DFT results

r2SCAN gives Lu2Cu2SrPbTe6 (Amm2) a directionally averaged hole effective mass (harmonic mean) of 0.657 m0.

r²SCAN with HSE06 band edges predicts that the oxygen self-interstitial (O_i) in In2MoO6 (P42/mnm, No. 136) (in the growth that favours it most) (remark: further charges may be stable) has a formation energy E_f of the defect with charge 0 for a Fermi level at the top of the valence band of 2.87 eV, a formation energy E_f of the defect with charge -1 for a Fermi level at the top of the valence band of 5.37 eV and a formation energy E_f of the defect with charge -2 for a Fermi level at the top of the valence band of 6.99 eV.

r2SCAN gives In3Ga3Bi (R-3, No. 148) a first-neighbor distance r(Ga–Ga) of 2.80 Å, a d_NN(In–Ga) of 2.88 Å and a d_NN(In–Bi) of 3.20 Å.

r²SCAN+U+rVV10 predicts that Rb2CuCl3F (Amm2) has a V/N of 27.4 Å³/atom.

r²SCAN+U gives TlCdMoF7 (Cmcm, No. 63) a local magnetic moment on Mo of 1.15 μB.

r2SCAN predicts that Mn2As (Pm, No. 6) has a modulus of rigidity of 41.5 GPa, a modulus of elasticity in tension of 105 GPa, a Poisson ratio of 0.27, a theoretical density of 6.68 g cm⁻³, a B of 74.8 GPa and a universal anisotropy index A^U of 0.14.

r2SCAN gives PdSn3 (Cmcm, No. 63) a reflectance at a wavelength of 450 nm of 71 %, a reflectance at a wavelength of 550 nm of 72 %, a reflectance at a wavelength of 633 nm of 73 % and a reflectance at a wavelength of 650 nm of 73 %.

r2SCAN predicts that LaNiSb (P-6m2, No. 187) has a La 5d contribution to N(E_F) in states per eV per La atom of 0.83, a La 4f contribution to N(E_F) in states per eV per La atom of 0.053, a Ni 3d contribution to N(E_F) in states per eV per Ni atom of 0.23, a Sb 5s contribution to N(E_F) in states per eV per Sb atom of 0.007 and a Sb 5p contribution to N(E_F) in states per eV per Sb atom of 0.19.